DFT results

* Na2UTi2Te6 (C2/m): r2SCAN+rVV10 mean Bader charge (Na) 0.85 e, mean Bader charge (U) 1.72 e, mean Bader charge (Ti) 1.46 e, mean Bader charge (Te) -1.06 e
* orthorhombic Mg3Rh3Ga2 (Immm): DFT (r2SCAN) mean Bader charge (Mg) 1.58 e, mean Bader charge (Rh) -1.65 e, mean Bader charge (Ga) 0.11 e
* Ti2MnRh (Fm-3m): DFT (r2SCAN) mean Bader charge (Ti) 1.36 e, mean Bader charge (Mn) -0.75 e, mean Bader charge (Rh) -1.97 e
* tetragonal LaPd2GeP (I4mm): DFT (r2SCAN) mean Bader charge (La) 1.61 e, mean Bader charge (Pd) -0.41 e, mean Bader charge (Ge) -0.06 e, mean Bader charge (P) -0.72 e